P2N6H10S in P21/c, Cl dopant on a S site by HSE06 → (+/-) CTL above the VBM 2.72 eV, (+/-) CTL below the CBM 2.93 eV
MgHgCd2S4 in I-42m, Li dopant on a Hg site by HSE06 (remark: further charges may be stable) → (+/-) CTL above the VBM 0.27 eV, (+/-) CTL below the CBM 1.94 eV
La2ZnPdO6 in P21/c, Al dopant on a Zn site by HSE06 (remark: further charges may be stable) → (+/0) CTL above the VBM 2.19 eV, (+/0) CTL below the CBM 0.75 eV
Cu2InAlSe4 in I-4, vacancy on the Se sublattice by HSE06 → (2+/0) CTL above the VBM 0.24 eV, (2+/0) CTL below the CBM 1.22 eV
ScInO3 in R-3, interstitial In by DD-RSH-CAM → (3+/+) CTL above the VBM 4.84 eV, (3+/+) CTL below the CBM 1.08 eV
monoclinic ZrO2, S dopant on an O site, site 4e at 0.43 0.17 0.66 by r2SCAN with HSE06 band edges (remark: further charges may be stable) → (4+/2+) CTL above the VBM 1.49 eV, (4+/2+) CTL below the CBM 3.72 eV, (2+/0) CTL above the VBM 2.04 eV, (2+/0) CTL below the CBM 3.17 eV, (0/2-) CTL above the VBM 5.16 eV, (0/2-) CTL below the CBM 0.05 eV
Cd2ZnO3 in Imm2, vacancy on the O sublattice, site 2b at 0 0.5 0.72 by r2SCAN with HSE06 band edges (remark: further charges may be stable) → (2+/0) CTL above the VBM 1.20 eV, (2+/0) CTL below the CBM 0.06 eV
SrBi6O4(PO4)4 in P-1, Bi-on-Sr antisite by r2SCAN with HSE06 band edges → (+/0) CTL above the VBM 3.79 eV, (+/0) CTL below the CBM 1.15 eV
CuHg2AlS4 in I-4, Cu-on-Al antisite by HSE06 → (0/-) CTL above the VBM 0.45 eV, (0/-) CTL below the CBM 0.89 eV, (-/2-) CTL above the VBM 0.99 eV, (-/2-) CTL below the CBM 0.35 eV
BaAgSb in P63/mmc, O dopant on a Sb site by r2SCAN+rVV10 with HSE06 band edges → (0/-) CTL above the VBM 0.01 eV, (0/-) CTL below the CBM 0.50 eV
BaGeSi3O9 in P-6c2, Si-on-Ge antisite by r2SCAN with HSE06 band edges → (+/0) CTL above the VBM 0.88 eV, (+/0) CTL below the CBM 5.12 eV
Mg2(BO3)F in Pnma, Si dopant on a B site by r2SCAN with HSE06 band edges → (+/0) CTL above the VBM 3.53 eV, (+/0) CTL below the CBM 3.01 eV, (0/-) CTL above the VBM 4.04 eV, (0/-) CTL below the CBM 2.50 eV
BiSb3Se6 in P21/m, Se-on-Bi antisite by HSE06 (remark: further charges may be stable) → (+/-) CTL above the VBM 0.04 eV, (+/-) CTL below the CBM 0.78 eV
TlCd(NO2)3 in R3, vacancy on the O sublattice, site 9b at 0.11 0.38 0.43 by DD-RSH-CAM → (2+/+) CTL above the VBM 0.18 eV, (2+/+) CTL below the CBM 5.74 eV, (+/0) CTL above the VBM 2.78 eV, (+/0) CTL below the CBM 3.15 eV, (0/-) CTL above the VBM 4.67 eV, (0/-) CTL below the CBM 1.25 eV
Ruddlesden-Popper Ba2ZrO4 in I4/mmm, N on O's site, site 4c at 0 0.5 0 by HSE06 → (0/-) CTL above the VBM 1.82 eV, (0/-) CTL below the CBM 2.78 eV
HfZrO4 in Pc, complex formed by an Al dopant on a Hf site and a Si dopant on a Hf site, an ordered alloy by HSE06 (remark: the host may rearrange around Al_Hf–Si_Hf(+1)) → (+/0) CTL above the VBM 0.76 eV, (+/0) CTL below the CBM 4.83 eV
baddeleyite-type HfO2, complex formed by a Lu dopant on a Hf site and a Mg dopant on a Hf site by HSE06 (remark: the host may rearrange around Lu_Hf–Mg_Hf(0); the host may rearrange around Lu_Hf–Mg_Hf(-1)) → (0/-) CTL above the VBM 1.03 eV, (0/-) CTL below the CBM 4.66 eV
MgGa2SiN4 in I-42m, Mg-on-Ga antisite by r2SCAN with HSE06 band edges (remark: further charges may be stable) → (0/-) CTL above the VBM 0.78 eV, (0/-) CTL below the CBM 3.42 eV
SrCaSn in Pnma, Li on Sr's site by r2SCAN with HSE06 band edges → (0/-) CTL above the VBM 0.01 eV, (0/-) CTL below the CBM 0.66 eV
fergusonite TbTaO4, N dopant on an O site, site 8f at 0.24 0.47 0.21 by HSE06 (remark: 4f levels left out) → (3+/2+) CTL above the VBM 1.17 eV, (3+/2+) CTL below the CBM 4.54 eV
orthorhombic Y2TiO5 in Pnma, Cl dopant on an O site, site 4c at 0.49 0.25 0.11 by r2SCAN with HSE06 band edges (remark: further charges may be stable) → (+/0) CTL above the VBM 4.30 eV, (+/0) CTL below the CBM 0.89 eV
NaTa3O8 in Ibam, W dopant on a Ta site, site 8j at 0.24 0.26 0 by DD-RSH-CAM → (+/0) CTL above the VBM 3.59 eV, (+/0) CTL below the CBM 1.63 eV
beta-HgS in F-43m, P on S's site by r2SCAN+rVV10 with HSE06 band edges (remark: further charges may be stable) → (2+/+) CTL above the VBM 0.18 eV, (2+/+) CTL below the CBM 0.22 eV, (+/-) CTL above the VBM 0.30 eV, (+/-) CTL below the CBM 0.09 eV
BaGaSnH in P3m1, Mg dopant on a Ga site by r2SCAN with HSE06 band edges → (0/-) CTL above the VBM 0.01 eV, (0/-) CTL below the CBM 0.81 eV